- Ba₂Sr(O₂)₃ in C2/m: r²SCAN volume of the unit cell (18 atoms) 282.4 Å³, volume per atom 15.69 Å³
- HfNb₃Si₂C₆ in P3m1: PET-OMAD-S (machine-learned potential) volume of the conventional unit cell (Z = 1) 156.7 Å³, volume per atom 13.06 Å³
- MoCo₂NiSi₅ in Cm: GFN1-xTB (tight binding) volume of the unit cell (Z = 2) 267.5 Å³, volume per atom 14.86 Å³
- CaIn₂Se₄ in P-42m: HSE06 cell volume (Z = 1) 229.2 Å³